Computed values

formula & symmetry & method & electronic permittivity & refractive index & birefringence & reflectance below the gap & electronic polarisability [Å³ per formula unit] & highest polar longitudinal frequency [cm-1] \\
\hline
NdFe3(BO3)4 & R32 & r2SCAN+U and HSE06 & 3.87 & 1.97 & 0.085 & 0.106 & 23.8 & 1427 \\